Simulation summary

HSE06 predicts that LiNaCs4B2P4 (Cm) has a theoretical Eg (direct) of 2.657 eV and a median of the energy distribution of optical transitions of 5.103 eV.